orthorhombic Sr6RhGa (Amm2)
functional: r2SCAN meta-GGA
average Sr Bader charge: 0.50 e
average Rh Bader charge: -1.92 e
average Ga Bader charge: -1.07 e

orthorhombic Sr2Cu5Al5 (Amm2)
functional: r2SCAN meta-GGA
average Sr Bader charge: 1.36 e
average Cu Bader charge: -1.51 e
average Al Bader charge: 0.96 e

triclinic Ag2NiTeO6 (P-1)
functional: r2SCAN+U
average Ag Bader charge: 1.00 e
average Ni Bader charge: 1.42 e
average Te Bader charge: 3.36 e
average O Bader charge: -1.13 e

tetragonal Ta4MoRh (P4/mmm)
functional: r2SCAN meta-GGA
average Ta Bader charge: 0.46 e
average Mo Bader charge: -0.53 e
average Rh Bader charge: -1.32 e

tetragonal Y5SnTe4 (I4/m)
functional: r2SCAN+rVV10
average Y Bader charge: 1.66 e
average Sn Bader charge: -2.08 e
average Te Bader charge: -1.55 e

tetragonal CaCu4Si3 (P4/mmm)
functional: r2SCAN meta-GGA
average Ca Bader charge: 1.38 e
average Cu Bader charge: -0.16 e
average Si Bader charge: -0.24 e

monoclinic Ag3InGa9 (C2/m)
functional: r2SCAN meta-GGA
average Ag Bader charge: -0.24 e
average In Bader charge: 0.32 e
average Ga Bader charge: 0.04 e

monoclinic Rb6Sn5I6F10 (C2/m)
functional: r2SCAN+rVV10
average Rb Bader charge: 0.88 e
average Sn Bader charge: 1.36 e
average I Bader charge: -0.66 e
average F Bader charge: -0.81 e

Ba2Au3InGa4 (P-4m2)
functional: r2SCAN meta-GGA
average Ba Bader charge: 1.29 e
average Au Bader charge: -1.08 e
average In Bader charge: 0.05 e
average Ga Bader charge: 0.15 e

orthorhombic PtAg2Zn3 (Cmmm)
functional: r2SCAN meta-GGA
average Pt Bader charge: -0.95 e
average Ag Bader charge: -0.21 e
average Zn Bader charge: 0.45 e

LaPtO3 (P21/m)
functional: r2SCAN meta-GGA
average La Bader charge: 2.17 e
average Pt Bader charge: 1.09 e
average O Bader charge: -1.08 e

P2O5 (Fdd2)
functional: r2SCAN meta-GGA
average P Bader charge: 3.86 e
average O Bader charge: -1.55 e

1T-PdS2 (P-3m1)
functional: r2SCAN+rVV10
average Pd Bader charge: 0.57 e
average S Bader charge: -0.28 e

tetragonal Sc5NbZn4 (P4/mmm)
functional: r2SCAN meta-GGA
average Sc Bader charge: 1.41 e
average Nb Bader charge: -1.33 e
average Zn Bader charge: -1.43 e

tetragonal CaNi2Zn9 (I41/amd)
functional: r2SCAN meta-GGA
average Ca Bader charge: 1.41 e
average Ni Bader charge: -0.47 e
average Zn Bader charge: -0.05 e

Rb4AgAuSb2 (C2/m)
functional: r2SCAN+rVV10
average Rb Bader charge: 0.73 e
average Ag Bader charge: -0.30 e
average Au Bader charge: -0.73 e
average Sb Bader charge: -0.94 e

tetragonal Ag2ZnSiO4 (I-4)
functional: r2SCAN meta-GGA
average Ag Bader charge: 0.64 e
average Zn Bader charge: 1.35 e
average Si Bader charge: 3.30 e
average O Bader charge: -1.48 e

Sr3PdCu3 (C2/m)
functional: r2SCAN meta-GGA
average Sr Bader charge: 1.29 e
average Pd Bader charge: -1.17 e
average Cu Bader charge: -0.90 e

monoclinic Ca2GaTaO6 (P21/c)
functional: r2SCAN meta-GGA
average Ca Bader charge: 1.61 e
average Ga Bader charge: 2.03 e
average Ta Bader charge: 2.98 e
average O Bader charge: -1.37 e

tetragonal GdBi3O4Br4 (P4mm)
functional: r2SCAN+rVV10
average Gd Bader charge: 2.12 e
average Bi Bader charge: 1.87 e
average O Bader charge: -1.27 e
average Br Bader charge: -0.66 e

orthorhombic Sr2RhZn3 (Pmm2)
functional: r2SCAN meta-GGA
average Sr Bader charge: 1.35 e
average Rh Bader charge: -1.28 e
average Zn Bader charge: -0.47 e

triclinic C7H12ClCuN5O6 (P-1)
functional: r2SCAN+rVV10
average Cu Bader charge: 1.16 e
average C Bader charge: 1.04 e
average O Bader charge: -1.12 e
average N Bader charge: -1.11 e
average H Bader charge: 0.37 e
average Cl Bader charge: -0.67 e

tetragonal CaY2Pt3 (P4/mmm)
functional: r2SCAN meta-GGA
average Ca Bader charge: 1.38 e
average Y Bader charge: 1.76 e
average Pt Bader charge: -1.63 e

orthorhombic CaLaRhGa (Amm2)
functional: r2SCAN meta-GGA
average Ca Bader charge: 1.31 e
average La Bader charge: 1.22 e
average Rh Bader charge: -1.58 e
average Ga Bader charge: -0.95 e